We ran DFT-r2SCAN on MgSc2Zn (Fm-3m) and found that its unit cell volume is 329.0 Å³, its number of atoms in the cell is 16 and its volume per atom is 20.56 Å³.

We ran PET-MAD-S 1.6 (machine-learned potential) on K2NiF4-type K2ZnF4 and found that its unit cell volume (14 atoms) is 213.6 Å³.

When B3As2P (Imm2, No. 44) is calculated with DFT-r2SCAN, the volume of the unit cell (Z = 2) is 155.8 Å³ and the volume per atom is 12.98 Å³.

We ran DFT-PBEsol on Zn3Hg4STe6 (Cm, No. 8) and found that its unit cell volume is 840.0 Å³ and its number of formula units Z is 2.

When Ga4AlPAs4 (R3m) is calculated with GFN1-xTB (tight binding), the unit cell volume (hexagonal axes) is 696.1 Å³ and the number of atoms in the cell is 30.

When AuSc6Se5 (C2/m, No. 12) is calculated with DFT-r2SCAN, the unit cell volume is 497.5 Å³ and the number of atoms in the cell is 24.

When HfTiNb2Ge2 (Fmm2, No. 42) is calculated with DFT-PBEsol, the volume of the unit cell is 414.1 Å³ and the number of formula units Z is 4.

When MgSc2O4 (Imma, No. 74) is calculated with PET-OMAD-S (machine-learned potential), the volume of the conventional unit cell (28 atoms) is 327.0 Å³ and the volume per atom is 11.68 Å³.

When orthorhombic ZnGeN2 is calculated with vdW-DF-cx, the cell volume V (16 atoms) is 185.3 Å³.

When MnNiGe (Pnma, No. 62) is calculated with DFT-r2SCAN, the volume of the conventional unit cell is 157.9 Å³ and the number of atoms in the cell is 12.

When YTaO4 (I41md, No. 109) is calculated with DFT-PBEsol, the unit cell volume is 313.4 Å³ and the number of formula units Z is 4.

When ZrAl7 (Fm-3m, No. 225) is calculated with HSEsol, the cell volume (Z = 4) is 535.8 Å³ and the volume per atom is 16.74 Å³.

We ran rigid-ion Morse (force field) on ordered Ge0.5Si0.5O2 (P-421m, No. 113) and found that its conventional cell volume is 106.6 Å³ and its number of atoms in the cell is 12.

We ran DFT (LDA) on Ge3N4 (I-43d) and found that its unit cell volume (28 atoms) is 312.3 Å³.

When ZrRuPdGa (F-43m, No. 216) is calculated with DFT-HSE06, the unit-cell volume is 252.7 Å³, the number of formula units Z is 4 and the volume per atom is 15.79 Å³.

When LaRu4Bi12 (Im-3, No. 204) is calculated with r2SCAN+rVV10, the cell volume is 905.1 Å³ and the number of formula units Z is 2.

We ran DFT-PBE on InGaAlAs3 (Imm2) and found that its cell volume V is 306.1 Å³ and its number of atoms in the cell is 12.

We ran DFT-PBEsol on CoPt3GeSi3 (Pm, No. 6) and found that its unit cell volume is 114.5 Å³ and its number of atoms in the cell is 8.

When Ag8Cd4MnSn3Se12S4 (Cm, No. 8) is calculated with r2SCAN+rVV10, the unit cell volume is 1671 Å³ and the number of formula units Z is 2.

When GeSiAs2 (P63mc) is calculated with r2SCAN+rVV10, the unit cell volume (8 atoms) is 189.1 Å³ and the volume per atom is 23.64 Å³.

When orthorhombic perovskite CsCaI3 is calculated with PET-OMAD-S (machine-learned potential), the cell volume is 843.5 Å³ and the number of atoms in the cell is 20.

We ran DFT-r2SCAN on Nb2Ga3 (Fdd2) and found that its cell volume (Z = 8) is 638.0 Å³.

We ran r2SCAN+rVV10 on CsTlCl3 (R-3, No. 148) and found that its conventional cell volume (hexagonal axes, Z = 6) is 1005 Å³.

We ran PW91 on normal spinel Mg2SnO4 and found that its conventional cell volume is 649.3 Å³ and its number of atoms in the cell is 56.